Hf3ZrO8 [P-4m2] (-1% biaxial strain parallel to (001)) was studied in GLLB-SC, where its average electron effective mass equals 1.15 m₀.
Within PBEsol, the point defect Pb_{Si} (site 1 of 2) in Ti2SiMoC4 [P3m1] (1 out of 6) is found to have a density of states within about 0.4 eV of the Fermi energy of 0.380 states/eV per atom.
Within optB88-vdW, TiMo2Co [Imm2] is found to have a total magnetic moment per atom of 0.30 μB/atom.
Within r2SCAN, Co7H [R-3m] is found to have a largest site-resolved magnetic moment of 1.98 μ_B, a μ0M of 1.66 T, an absolute value of the spin polarization at EF of 58 % and an E(lowest non-FM order) − E(FM) of -8 meV per magnetic atom.
Within r2SCAN, TiTa5Nb4 [C2/m] is found to have an imaginary dielectric function ε2 (interband only) at 3 eV of 17 and an imaginary dielectric function ε2 (interband only) at 5 eV of 20.
MgZrCu [I4mm] was studied in r2SCAN, where its shear elastic modulus equals 39.3 GPa, its elastic modulus equals 101 GPa, its Poisson's ratio ν equals 0.28, its ρ_calc equals 5.35 g/cm^3, its K equals 75.9 GPa and its universal anisotropy index A^U equals 0.54.
Ba3Pd [Cmcm] was studied in r2SCAN+rVV10, where its average Ba Bader charge equals 0.62 e and its average Pd Bader charge equals -1.87 e.
Na2HPO3 [P21/c] was studied in r2SCAN, where its B0 equals 37 GPa.
119Sn Mössbauer spectroscopy of Pd6SnSbTe [I4mm] was studied in r2SCAN, where its Sn isomer shift relative to CaSnO3 or SnO2 equals 1.60 mm/s, its QS(Sn) equals 0.14 mm/s, its electric field gradient Vzz at Sn equals -1.66 ×10²¹ V/m² and its η of the EFG at Sn equals 0.00.
Within r2SCAN, Ba3Gd2O7 [I4/mmm] is found to have a ρ_calc of 6.52 g/cm^3, an E_compound − E_competing phases of 100 meV/atom, an E_coh per atom of 5.75 eV per atom and a DOS at the Fermi level of 0.12 per eV per atom.
Within r2SCAN + spin-orbit coupling, holes in Cu3TaTe2Se2 [Cmm2] is found to have a max. power factor/τ (T = 300 K) of 8.3 ×10¹⁰ W/(m K² s), a max. power factor/τ (T = 600 K) of 26 ×10¹⁰ W/(m K² s) and a max. power factor/τ (T = 900 K) of 42 ×10¹⁰ W/(m K² s).
Within r2SCAN+U, VWF6 [R-3] is found to have a valence band edge splitting ΔEv between spin channels of 5.26 eV and an E_CBM(opposite spin) − E_CBM of 1.81 eV.
The point defect F_{i} in Sr4Bi6O19 [I23] was studied in r2SCAN, where its V(host + one F atom) − V(host) equals 11.0 Å³ and its ΔM_tot of the cell on adding one F atom equals 1 μ_B.
ThNbC2 [R-3m] was studied in r2SCAN+rVV10, where its total magnetic moment per atom equals 0.00 μB/atom.
Na3DyY2S6 [C2/m] was studied in r2SCAN (remark: 4f levels left out), where its energy above hull (E_hull) equals 0.0 meV/atom and its ρ_calc equals 3.68 g/cm^3.
P-4m2 InGaP2(001) [zincblende (100)] on F-43m GaAs(100), fit 2 was studied in r2SCAN+rVV10 with dielectric-dependent hybrid r2SCAN band edges (remark: not checked against measurements), where its valence band discontinuity ΔEv (positive if higher in InGaP2) equals -0.37 eV and its conduction band discontinuity ΔEc (positive if higher in InGaP2) equals 0.17 eV. Experimentally, the interface of GaAs with Ga0.5In0.5P has a conduction band offset of 0.03 eV (Ga0.5In0.5P's edge is the higher, lattice-matched). Experimentally, the interface of In0.5Ga0.5P with GaAs has a valence band offset of 0.24 eV (in size, capacitance profiling).
Within AM05, SrMnSn [P4/nmm] is found to have a total magnetic moment per atom of 0.00 μB/atom.
Within r2SCAN, Sc3ZrRh4 [R-3m] is found to have an imaginary dielectric function ε2 (interband only) at 3 eV of 7.4 and an imaginary dielectric function ε2 (interband only) at 5 eV of 13.
Y on La's site in amorphous La2Si2O7 was studied in HSE06 (remark: this method failed its lab check; a learned potential made the glass; the carrier often lies away from the defect), where its SD of the (+1/0) level above EV over sites equals 0.31 eV and its SD of the (0/-1) level above EV over sites equals 0.32 eV.
a (10-2)-oriented HfTa3N6 surface [P2_1/m] was studied in r2SCAN, where its surface energy per unit area equals 1.47 J/m^2.
U2Ti [P6/mmm] was studied in PBEsol + spin-orbit coupling, where its ωp (E ∥ a) equals 2.9 eV and its c-axis plasma frequency equals 4.1 eV.
Within r2SCAN, CaW4Ru45Os6 [P-6m2] is found to have an average volume per atom of 13.9 Å3/atom.
Within BEEF-vdW, alpha-CF4 [C2/c] (remark: without LO-TO splitting) is found to have a highest Γ-point phonon frequency of 1222 cm-1.
Ba2PtCu3Sb4 [P-4m2] was studied in r2SCAN, where its mean Bader basin volume V_Bader of Ba equals 25.8 Å³, its mean Bader basin volume V_Bader of Pt equals 25.0 Å³, its mean Bader basin volume V_Bader of Cu equals 16.6 Å³ and its mean Bader basin volume V_Bader of Sb equals 28.0 Å³.
Ca3ZnAl3Sn2 [P-62m] was studied in r2SCAN, where its Zn–Al nearest-neighbor distance equals 2.80 Å, its Al–Sn nearest-neighbor distance equals 2.91 Å and its Ca–Zn nearest-neighbor distance equals 2.99 Å.
LiFeSe4O10 [Pnc2] (at 300 kelvin) was studied in r2SCAN+U, where its phonon frequency at 50% of cumulative κ_lat (grain size 100 nm) equals 51 cm-1 and its phonon frequency at 90% of cumulative κ_lat (grain size 100 nm) equals 147 cm-1.
Ir3InB [Pm-3m] was studied in PBEsol, where its density of states within about 0.4 eV of the Fermi energy equals 0.402 states/eV per atom.
Within r2SCAN+DMFT at 600 K with a fixed double counting, ZrMoN [P4/nmm] is found to have a DMFT magnetic-ion character of the band-edge states (lesser of the two edge values, 0 if there is no gap or a broad band defines it) of 0.00 %.
Within r2SCAN, La5Ag2Si2 [Cmce] is found to have an occupation n_3p per Si atom of 2.9 and a centre of gravity of the occupied Si 3p states with respect to the Fermi energy of -2.05 eV.
Within HSEsol, BaCuB2O5 [C2] is found to have an ε∞ of 2.99.
A neutral Fe vacancy in NbFeSi2 [Pbam] (Fe-rich) was studied in r2SCAN, where its formation energy equals 1.31 eV.
Within r2SCAN, a (0001)-oriented Ni3Zn4 surface [P6_3/m] is found to have an OH adsorption energy (r2SCAN) of -0.45 eV, a chlorine adsorption energy calculated with the r²SCAN functional of -1.62 eV and an E_ads(Cl) − E_ads(OH) (r²SCAN) of -1.174 eV.